BAs(110) [F4̄3m]/BiInO₃(010) [Pna2₁] heterojunction
functional: r2SCAN+rVV10 with HSE06 band edges
valence offset (film less substrate): 2.15 eV

P-3m1 ZrS2(0001) on P-31m SrSb2O6(11-20)
functional: r2SCAN+rVV10 with HSE06 band edges
valence offset (film less substrate): 1.96 eV
conduction offset (film less substrate): -1.23 eV

TiO₂(101) [I4₁/amd]/HfSe₂(0001) [P3̄m1] heterojunction
functional: r2SCAN+rVV10 with HSE06 band edges
valence offset (film less substrate): -2.43 eV
conduction offset (film less substrate): 0.168 eV

BeSe(110) [F4̄3m]/Na₅NpO₆(010) [C2/m] heterojunction
functional: r2SCAN+rVV10 with HSE06 band edges
valence offset (film less substrate): 1.15 eV
conduction offset (film less substrate): 1.54 eV

NaTlO₂(101̄4) [R3̄m]/LiCoO₂(0001) [R3̄m] heterojunction
functional: r2SCAN+rVV10 with HSE06 band edges
valence offset (film less substrate): -0.30 eV
conduction offset (film less substrate): -2.73 eV

AlP(110) [F4̄3m]/BN(110) [F4̄3m] heterojunction
functional: r2SCAN+rVV10 with HSE06 band edges
valence offset (film less substrate): 1.53 eV
conduction offset (film less substrate): -2.00 eV

Si₃N₄(112̄0) [P6₃/m]/CdGeAs₂(101) [I4̄2d] heterojunction
functional: r2SCAN+rVV10 with HSE06 band edges
valence offset (film less substrate): -0.69 eV
conduction offset (film less substrate): 4.64 eV

InGaN₂(010) [Pmc2₁] [wurtzite (10-10)]/RbTmO₂(101̄4) [R3̄m] heterojunction
functional: r2SCAN+rVV10 with HSE06 band edges
remark: 4f levels left out
valence offset (film less substrate): 1.42 eV
conduction offset (film less substrate): -2.11 eV

I-42d AgInS2(110) on P-4m2 InGaP2(100) [zincblende (110)]
functional: r2SCAN+rVV10
remark: not checked against measurements
valence offset (film less substrate): -0.33 eV
conduction offset (film less substrate): -0.92 eV

NaMgF₃(010) [Pnma]/Sr₂TiO₄(001) [I4/mmm] heterojunction
functional: r2SCAN+rVV10 with HSE06 band edges
valence offset (film less substrate): -3.85 eV
conduction offset (film less substrate): 2.22 eV

P42/mmc PtS(110) on P-3m1 Sm2O2Se(01-11)
functional: r2SCAN+rVV10 with HSE06 band edges
remark: 4f levels left out
valence offset (film less substrate): 0.61 eV
conduction offset (film less substrate): -0.79 eV

Ba₃SiO₅(112) [I4/mcm]/CaPtO₃(110) [Cmcm] heterojunction
functional: r2SCAN+rVV10 with HSE06 band edges
valence offset (film less substrate): 0.37 eV
conduction offset (film less substrate): 2.20 eV